Formula	Symmetry	Theory	Remark	Result
TaWMo2Se8	P-6m2	rev-vdW-DF2	-	volume of the conventional unit cell 250.9 Å³; number of atoms in the cell 12; volume per atom 20.91 Å³
RbSiF5	Pnma	PBE0	-	conventional cell volume (Z = 4) 438.5 Å³
Rb2LiBiF6	Fm-3m	r2SCAN meta-GGA	-	unit cell volume 650.4 Å³; number of atoms in the cell 40
CuBiTe2	R-3m	DFT (PBEsol)	-	volume of the unit cell (hexagonal axes) 308.4 Å³; number of atoms in the cell 12
InAlPSb	P3m1	DFT-LDA	-	volume of the conventional unit cell 105.4 Å³; number of atoms in the cell 4; volume per atom 26.35 Å³
In	Pm-3m	DFT (PBE)	doubtful	volume of the conventional unit cell (1 atom) 29.75 Å³; volume per atom 29.75 Å³
Ag2In2TeSe3	C2	HSE06 hybrid DFT	-	unit cell volume 474.4 Å³; number of atoms in the cell 16
Zr2TiPd2In3	Amm2	HSE06 hybrid DFT	doubtful: the cell isn't fully relaxed	volume of the conventional unit cell (Z = 2) 314.7 Å³
AgCu2Al	P-6m2	DFT (PBE)	-	unit cell volume (Z = 1) 66.69 Å³
Ta4Ni9Cu3	Pmm2	r2SCAN meta-GGA	-	unit-cell volume 195.7 Å³; number of formula units Z 1
CdMnSn	P4/nmm	r2SCAN+rVV10	not the ground state	volume of the unit cell (Z = 2) 126.9 Å³; volume per atom 21.16 Å³
Al2Se2Te	I41md	HSE06 hybrid DFT	-	volume of the unit cell 578.8 Å³; number of formula units Z 4
Ti2Pd2In	P4/mbm	PET-MAD-S 1.6 (machine-learned potential)	-	unit cell volume (Z = 2) 169.5 Å³
MgCdVO4	Cm	OFR2	-	cell volume (14 atoms) 170.8 Å³; volume per atom 12.20 Å³
germanium ditelluride (GeTe2)	P-3m1	optB88-vdW	-	conventional cell volume (3 atoms) 86.01 Å³; volume per atom 28.67 Å³
Cs7Ca2H11	I4/mmm	r2SCAN+rVV10	-	cell volume V (Z = 2) 1016 Å³
HfSiC2	Cm	SevenNet-0 (machine-learned potential)	-	cell volume 496.5 Å³; number of formula units Z 10
Cd2Au2O5	P-3m1	PBE+D3(BJ)	-	cell volume V 117.4 Å³; number of formula units Z 1
potassium metaborate (KBO2)	R-3c	PET-OMATPES (a learned potential that was trained on r2SCAN), at its own relaxed structure and not DFT's	-	unit-cell volume (hexagonal axes, Z = 18) 1017 Å³
Nb2Mn3Si	R-3m	r2SCAN+rVV10	-	cell volume (hexagonal axes) 242.6 Å³; number of formula units Z 3
Fe3GaP	Pm-3m	DFT (PBEsol)	-	unit-cell volume (5 atoms) 68.94 Å³
BaIn2SnTe4	P-421c	r2SCAN+rVV10	-	unit-cell volume (Z = 2) 541.0 Å³
Ca2Al3Ga5	Amm2	DFT (PBEsol)	-	cell volume V 403.1 Å³; number of atoms in the cell 20
Mn3CTe	P-4m2	r2SCAN meta-GGA	-	volume of the unit cell 77.70 Å³; number of formula units Z 1; volume per atom 15.54 Å³